Task: estimate the r2SCAN with HSE06 band edges result for the lanthanum vacancy (V_La) in double perovskite lanthanum zinc titanate (remark: further charges may be stable).
Answer: no-phonon line energy for electron trapping by the defect in charge state +1 3.61 eV and E_rel (e⁻ capture at q = +1) 3.25 eV

Q: What does DFT (r2SCAN) give for Ti10Al3Sb3 [P-62m] (remark: metallic, and in good metals electrons carry most of the heat)?
A: The ratio of bulk modulus to shear modulus is 1.95, the speed of sound (longitudinal) is 6.11 km s⁻¹, the shear sound velocity is 3.37 km s⁻¹, the average acoustic velocity is 3.76 km s⁻¹, the Debye temp. is 429 K and the amorphous limit of the lattice thermal conductivity is 1.1 W/m-K.

Q: What does PBEsol+SOC give for NiPt3 [P4/mmm, no. 123]?
A: The total magnetic moment per atom is 0.28 μB per atom.

Q: What does DFT (r2SCAN) give for Y2NbRh5Ga2 [P4/mbm]?
A: The NN Rh–Ga separation is 2.47 Å, the NN Nb–Rh separation is 2.73 Å and the NN Y–Ga separation is 2.80 Å.

Q: What does DFT (r2SCAN) give for Y4GeAs3 [Pm-3m, no. 221] (remark: metallic, and in good metals electrons carry most of the heat)?
A: The ratio of bulk modulus to shear modulus is 1.66, the speed of sound (longitudinal) is 5.10 km s⁻¹, the shear sound velocity is 2.95 km s⁻¹, the average acoustic velocity is 3.27 km s⁻¹, the Debye temp. is 334 K and the amorphous limit of the lattice thermal conductivity is 0.72 W/m-K.

Task: estimate the DFT (r2SCAN) result for Yb5Si3O12S [P63/m, no. 176].
Answer: Yb 5d projected DOS at the Fermi level (states/eV per Yb atom) 0.018, Yb 4f projected DOS at the Fermi level (states/eV per Yb atom) 3.58, Si 3p projected DOS at the Fermi level (states/eV per Si atom) 0.005, O 2p projected DOS at the Fermi level (states/eV per O atom) 0.038 and S 3p projected DOS at the Fermi level (states/eV per S atom) 0.49

Q: What does DFT (r2SCAN) give for Ga3Rh2Sc [Cmcm, no. 63]?
A: The bare plasma frequency ωpl is 4.33 eV, the √⟨v_F²⟩ is 5.63 ×10⁵ m/s, the resistivity–mean free path product (ρλ) is 15.5 ×10⁻¹⁶ Ω m², the minimum unscreened plasma frequency is 3.47 eV, the ħω_p (max) is 4.97 eV and the resistivity × MFP along the best axis is 12.4 ×10⁻¹⁶ Ω m².

Task: estimate the r2SCAN with HSE06's shift result for amorphous 21.2In2O3-35.2MgO-27.9SnO2-15.8HfO2 (mol%) (remark: a learned potential made the glass).
Answer: refractive index (633 nm) 1.994

Q: What does hybrid DFT (HSE06) give for B4N3Sb [Amm2, no. 38]?
A: The calculated band gap is 0.00 eV.

Task: estimate the DFT (r2SCAN) result for Sn2Pb3S4Se [R3m, no. 160].
Answer: softest optical mode frequency at q = 0 (negative if unstable) -51.17 cm-1

Task: estimate the DFT (r2SCAN) result for GdRb3F6 [C2/m, no. 12].
Answer: effective mass of electrons 0.56 m0

Task: estimate the r2SCAN+U result for AgCoRhF6 [P312].
Answer: electron DOS mass mde 8.0 m0, NC (300 K) 5.7e+20 per cm³, gap to the next-higher conduction band in the same spin channel 0.03 eV, energy distance to the bottom of the conduction band of opposite spin 0.01 eV, effective mass of holes 4.5 m0 and hole DOS effective mass 4.9 m0